DFT results

At the HSE level, monoclinic Na4Zn2TiSnS2Se6 (space group Cm) shows a mixing energy relative to Na2ZnSnSSe3 and Na2ZnTiSSe3 in the Cm structure of 0.551 meV per atom.